Simulation summary

crystal & symmetry & functional & result \\
\hline
LuAlBr5Cl & P1 & HSE06+D3 & cell volume 246.0 Å³; number of atoms in the cell 8 \\
Ca2MgHgAs4 & I-4m2 & r²SCAN & cell volume 363.3 Å³; number of formula units Z 2; volume per atom 22.71 Å³ \\
AuAg & Pm$\bar{3}$m & GGA-PBE & cell volume 36.25 Å³; number of formula units Z 1 \\
Na$_{2}$LiUO$_{4}$ & I4/mmm & r²SCAN & cell volume 207.4 Å³; number of formula units Z 2 \\